Q: What does SG4 give for Hg$_{7}$S$_{2}$Se$_{2}$Te$_{3}$ (space group R3m, no. 160)?
A: The cell volume (hexagonal axes, 42 atoms) is 1272 Å³.

Task: estimate the AM05 result for ordered HfGe$_{1.5}$Si$_{0.5}$N$_{4}$ (space group Pm, no. 6).
Answer: cell volume V 189.6 Å³, number of atoms in the cell 14 and volume per atom 13.54 Å³

Task: estimate the r²SCAN result for TiTaSb (space group I4/mmm, no. 139).
Answer: cell volume V (Z = 4) 233.3 Å³

Task: estimate the r²SCAN result for Li$_{3}$BiF$_{6}$ (space group P2$_{1}$/m, no. 11).
Answer: unit-cell volume (Z = 2) 222.2 Å³

Q: What does PW91 give for Nb$_{2}$Mo$_{4}$IrPt (space group Pm, no. 6)?
A: The volume of the conventional unit cell is 130.0 Å³ and the number of formula units Z is 1.

Q: What does GGA-PBE give for MnAl (space group Pm$\bar{3}$m, no. 221)?
A: The volume of the unit cell (2 atoms) is 25.51 Å³ and the volume per atom is 12.75 Å³.

Q: What does SevenNet-0 (machine-learned potential) give for Ca3Ta2O3S4 (space group P63)?
A: The unit cell volume is 457.0 Å³ and the number of formula units Z is 2.

Task: estimate the r²SCAN result for Ag$_{2}$Au$_{3}$Ga (space group C2/c, no. 15).
Answer: cell volume V 416.2 Å³ and number of formula units Z 4

Task: estimate the r²SCAN result for Ag$_{3}$Zn$_{8}$Ga$_{2}$ (space group R$\bar{3}$m, no. 166).
Answer: volume of the unit cell (hexagonal axes) 629.8 Å³ and number of atoms in the cell 39

Q: What does GGA-PBEsol give for LiMgPtPb (space group F-43m)?
A: The volume of the unit cell (16 atoms) is 283.1 Å³ and the volume per atom is 17.70 Å³.

Task: estimate the r2SCAN+U+rVV10 result for β-NaFeO$_{2}$.
Answer: unit-cell volume 214.7 Å³ and number of atoms in the cell 16

Task: estimate the SevenNet-0 (machine-learned potential) result for Pt$_{3}$Ni$_{3}$Mg$_{2}$ (space group Pmmm, no. 47).
Answer: cell volume V 110.9 Å³ and number of atoms in the cell 8

Task: estimate the r2SCAN+D4 result for LaTeI (space group Pmmn, no. 59).
Answer: volume of the conventional unit cell 263.5 Å³ and number of atoms in the cell 6

Task: estimate the r²SCAN result for YScVFe$_{3}$ (space group P6$_{3}$mc, no. 186).
Answer: conventional cell volume (Z = 2) 197.5 Å³

Q: What does r²SCAN give for Ba$_{2}$RhH$_{6}$ (space group I4/mmm, no. 139)?
A: The unit-cell volume (Z = 2) is 238.9 Å³ and the volume per atom is 13.27 Å³.

Task: estimate the r2SCAN+rVV10 result for ScIr$_{2}$Ga$_{7}$ (space group I4/mmm, no. 139).
Answer: volume of the unit cell 336.8 Å³, number of atoms in the cell 20 and volume per atom 16.84 Å³

Task: estimate the r²SCAN result for Hf$_{3}$Ti$_{3}$BBi$_{2}$ (space group P$\bar{6}$2m, no. 189).
Answer: unit cell volume 173.5 Å³ and number of formula units Z 1

Task: estimate the GGA-PBEsol result for In$_{3}$AlP$_{4}$ (space group I$\bar{4}$3m, no. 217).
Answer: cell volume V 307.1 Å³, number of formula units Z 2 and volume per atom 19.19 Å³

Q: What does GGA-PBEsol give for Ge$_{3}$Si$_{2}$C (space group Cm, no. 8)?
A: The cell volume V (Z = 2) is 210.8 Å³.

Q: What does r2SCAN+D3(BJ) give for C$_{6}$F$_{4}$Cl$_{2}$ (space group P2$_{1}$/c, no. 14)?
A: The unit cell volume (24 atoms) is 363.4 Å³ and the volume per atom is 15.14 Å³.

Task: estimate the HSE result for SrMgCuGa (space group R3m).
Answer: conventional cell volume (hexagonal axes, 12 atoms) 302.1 Å³ and volume per atom 25.17 Å³

Task: estimate the r²SCAN result for Ba$_{4}$AsSe$_{3}$ (space group Pm$\bar{3}$m, no. 221).
Answer: volume of the conventional unit cell 294.5 Å³, number of atoms in the cell 8 and volume per atom 36.81 Å³

Task: estimate the r2SCAN+rVV10 result for Y3Pt2P2 (space group R-3m).
Answer: cell volume (hexagonal axes, 21 atoms) 472.7 Å³ and volume per atom 22.51 Å³

Task: estimate the BLYP result for Ta2MoRu3Si3 (space group Amm2).
Answer: cell volume V 275.6 Å³ and number of formula units Z 2